Calculated properties

Sc6Sn2O [P-3m1], partner: Mg(0001); PBEsol; work of adhesion to Mg(0001) by PBEsol: 1.72 J/m²; wetting ratio with Mg(0001) by PBEsol: 1.372